First-principles data

Fe$_4$O$_5$ [P1] by r2SCAN+U → cell volume V 199.6 Å³, number of atoms in the cell 18
Ca$_4$Sn$_3$O$_{10}$ [I4/mmm] by MACE-MPA-0 (machine-learned potential) → cell volume V 467.2 Å³, number of formula units Z 2
CaZn$_5$Ga$_2$ [Immm] by DFT (r2SCAN) → cell volume V (Z = 2) 278.1 Å³, volume per atom 17.38 Å³
AgCuZnSiTe$_4$ [I$\bar{4}$] by DFT-PBEsol → cell volume V 438.9 Å³, number of formula units Z 2, volume per atom 27.43 Å³